Simulation summary

| compound | space group | theory | remark | result |
|---|---|---|---|---|
| ordered In0.5Ga0.5P0.5Sb0.5 | P3m1, #156 | DFT-PBEsol | - | volume of the conventional unit cell 107.6 Å³; number of atoms in the cell 4 |
| orthorhombic Ge2Mo | - | PET-OMat-S (machine-learned potential) | - | volume of the conventional unit cell (12 atoms) 193.6 Å³ |
| AlPd4Sc3 | I4/mmm, #139 | DFT (r2SCAN) | - | volume of the conventional unit cell 271.0 Å³; number of formula units Z 2; volume per atom 16.94 Å³ |
| NSnTi2 | P63/mmc, #194 | AM05 | - | unit cell volume 113.0 Å³; number of formula units Z 2; volume per atom 14.12 Å³ |
| ordered MgS0.6Te0.4 | Immm, #71 | DFT (LDA) | - | cell volume (20 atoms) 412.9 Å³; volume per atom 20.65 Å³ |
| Be2IrTa | F-43m, #216 | hybrid DFT (HSE06) | - | unit-cell volume (Z = 4) 203.2 Å³ |
| Co2GaZn | I4/mmm, #139 | DFT (r2SCAN) | - | unit cell volume (8 atoms) 93.92 Å³; volume per atom 11.74 Å³ |
| Rb2Nd2PaSe6 | C2/m | r2SCAN+rVV10 | - | unit cell volume (22 atoms) 759.9 Å³ |
| CdO | F-43m | DFT-PBEsol | - | cell volume V 130.6 Å³; number of formula units Z 4 |
| rock-salt BaS | Fm-3m | PET-OMat-S (machine-learned potential) | - | unit cell volume 269.3 Å³; number of atoms in the cell 8 |
| NbO4Pd | C2/c, #15 | DFT (r2SCAN) | - | conventional cell volume 608.6 Å³; number of atoms in the cell 48 |
| chalcopyrite AgFeSe2 | - | r2SCAN+D3 | - | conventional cell volume 376.6 Å³; number of atoms in the cell 16; volume per atom 23.54 Å³ |
| PtS8Sn2Ta | P3m1, #156 | rev-vdW-DF2 | - | unit cell volume 251.9 Å³; number of formula units Z 1 |
| CoP | P-6m2, #187 | DFT (r2SCAN) | - | cell volume V 23.43 Å³; number of formula units Z 1 |
| BaIn2Po4 | I422, #97 | DFT-PBEsol | - | cell volume 535.2 Å³; number of atoms in the cell 14; volume per atom 38.23 Å³ |
| TaMoSe4 | Cm | PBE+D3(BJ) | - | unit-cell volume 243.0 Å³; number of formula units Z 2 |
| C30H22 | P-1, #2 | r2SCAN+rVV10 | - | cell volume (Z = 1) 504.9 Å³ |
| Sc2Rh4Pt2B | I4/mmm | DFT-PBEsol | - | cell volume V 253.7 Å³; number of formula units Z 2; volume per atom 14.10 Å³ |
| LaNi2Si | R-3m, #166 | SevenNet-0 (machine-learned potential) | - | unit cell volume (hexagonal axes) 210.1 Å³; number of formula units Z 3; volume per atom 17.51 Å³ |
| Bi4Ga2In5P3 | R3m, #160 | PET-MAD-S 1.6 (machine-learned potential) | - | volume of the conventional unit cell (hexagonal axes, 42 atoms) 1304 Å³ |
| BaS3Sr2 | C2/m, #12 | rev-vdW-DF2 | - | conventional cell volume (24 atoms) 708.8 Å³ |
| Br6Na2Ta | Fm-3m, #225 | DFT (r2SCAN) | - | unit cell volume 1101 Å³; number of formula units Z 4 |
| Cu2Te3 | C2/m, #12 | hybrid DFT (HSE06) | - | unit cell volume 479.2 Å³; number of formula units Z 4 |
| AuO2 | I41/amd, #141 | DFT-PBEsol | - | unit cell volume 163.8 Å³; number of formula units Z 4; volume per atom 13.65 Å³ |
| Cl3Cs2FH2 | Fmm2, #42 | ωB97X | - | unit cell volume (32 atoms) 883.9 Å³; volume per atom 27.62 Å³ |
| Mn2O3 | C2/m, #12 | r2SCAN+U+rVV10 | - | conventional cell volume 105.8 Å³; number of atoms in the cell 10 |
| BLiO3Sr | P21/c, #14 | LAK | - | unit cell volume 286.6 Å³; number of atoms in the cell 24 |
| Mg3NiO4 | Pm-3m, #221 | DFT (LDA) | not the ground state | unit cell volume 71.34 Å³; number of formula units Z 1; volume per atom 8.917 Å³ |
| O6Pb3Sn | R-3, #148 | DFT-PBEsol | - | conventional cell volume (hexagonal axes) 432.5 Å³; number of formula units Z 3 |
| Cr2O6U | Fddd, #70 | r2SCAN+rVV10 | - | cell volume V (Z = 8) 794.9 Å³ |
| Co2Ru3Si10 | I4/mmm, #139 | DFT-PBEsol | - | unit-cell volume (Z = 2) 414.8 Å³; volume per atom 13.83 Å³ |
| Sr2Cu3 | Cmcm | DFT (r2SCAN) | - | cell volume 493.8 Å³; number of atoms in the cell 20 |